Calculated properties

1. Ba2CaF6 in Immm: r2SCAN+rVV10 (remark: doubtful) harmonic average of the effective mass of holes over crystal directions 4.404 m₀
2. In in R-3m: r2SCAN In 5s electron count per atom (filled states) 1.3, barycentre of the filled part of the In 5s band referenced to the Fermi energy -4.45 eV, In 5p electron count per atom (filled states) 1.7, barycentre of the filled part of the In 5p band referenced to the Fermi energy -3.63 eV
3. Co2MnSi (211) (Fm-3m)/KLaTe2 (0001) (R-3m) interface: r2SCAN+rVV10 shortest interatomic distance across the interface 2.82 angstrom, interface dipole potential step ΔV 3.04 eV
4. Tl2InUS4 in P2/m: r2SCAN+rVV10 density of states at the Fermi level 0.24 per eV per atom
5. Zr2PtGe2 in C2/m, (001) slab, 17.4 Å thick: PBEsol WF 3.79 eV
6. Zn2AuGaO4 in I-42m: r2SCAN mean atomic volume 12.7 Å3/atom
7. MgHfO3 in R-3: r2SCAN lowest Γ-point phonon frequency excluding acoustic modes (imaginary reported as negative) 131.1 cm^-1, average high-frequency dielectric constant 3.709, long-wavelength index of refraction (isotropic average) 1.926, Δn (ne − no) -0.136
8. Rb2LiMnBr5 in Cmc2_1: r2SCAN+U+rVV10 average Bader volume of Rb 27.8 Å³, average Bader volume of Li 3.8 Å³, average Bader volume of Mn 12.9 Å³, average Bader volume of Br 40.6 Å³
9. CaPdAsO6 in P312: HSE06 calculated Eg (one spin channel) 3.73 eV
10. Fm-3m CdO(100) on P-43m Cu3NbS4(100): r2SCAN+rVV10 with HSE06 band edges valence-band offset (film minus the substrate) -0.0240 eV, conduction-band offset (film minus the substrate) -1.72 eV
11. Pb4CdSTe4 in R-3m: PBEsol lowest Γ-point phonon frequency excluding acoustic modes (imaginary reported as negative) 32.12 cm^-1
12. BaLaZn3In in P3m1: PBEsol mean atomic volume 25.9 Å3/atom
13. Ca2TeO5 in C2/c: r2SCAN K0 110 GPa
14. InGa4P4Sb in R3m: PBEsol lowest Γ-point phonon frequency excluding acoustic modes (imaginary reported as negative) 36.47 cm^-1, direction-averaged lattice contribution to the thermal conductivity at 300 K 17.89 W m⁻¹ K⁻¹, phonon thermal conductivity perpendicular to the c-axis at 300 K 21.33 W m⁻¹ K⁻¹, average lattice thermal conductivity of the isotopically pure crystal at 300 K 18.32 W m⁻¹ K⁻¹
15. BaAuInGa2 in Imm2: r2SCAN mean atomic volume 24.3 Å3/atom
16. IrSi3/a-HfO2: r2SCAN with HSE06 band edges (remark: a learned potential made the glass; doubtful) hole Schottky barrier 4.108 eV
17. melt-quenched amorphous GeTeSe (atomic ratio Ge:Te:Se = 8:42:50): r2SCAN+rVV10 (remark: a learned potential made the glass; this method failed its lab check; its conductivities tend to be low) Allen–Feldman (AF) thermal conductivity at T = 300 K 0.135 W m⁻¹ K⁻¹, thermal diffusivity coefficient at 300 K 0.111 mm²/s
18. LaMg8Ag4 in I4/mmm: r2SCAN Im ε_inter at ħω = 0.5 eV 143, Im ε_inter at ħω = 0.75 eV 66, Im ε_inter at ħω = 1 eV 36, Im ε_inter at ħω = 1.25 eV 23, Im ε_inter at ħω = 1.5 eV 16, Im ε_inter at ħω = 2 eV 15
19. HfTa5Ru6 in Cmmm: r2SCAN density of states at the Fermi level 0.94 per eV per atom
20. PbHgF6 in R-3: r2SCAN calculated Eg (direct) 1.90 eV, calculated fundamental gap including spin–orbit effects 1.78 eV
21. Rb2SbB3O8 in P21/c: r2SCAN stiffness matrix element C11 190 GPa, stiffness matrix element C12 26.1 GPa, stiffness matrix element C13 39.1 GPa, stiffness matrix element C22 119 GPa, stiffness matrix element C23 32.3 GPa, stiffness matrix element C33 93.2 GPa
22. NbRh, (001) slab, around 11 Å in thickness: HSE06 WF 4.30 eV
23. KHoS2 (10-14) (R-3m)/Si2N2O (110) (Cmc2_1) interface: r2SCAN+rVV10 W_sep 1.14 J m⁻², shortest interatomic distance across the interface 2.18 angstrom, interface dipole potential step ΔV -1.47 eV
24. SrLaCrO4 in I4mm: r2SCAN+U and HSE06 static dielectric constant 21.0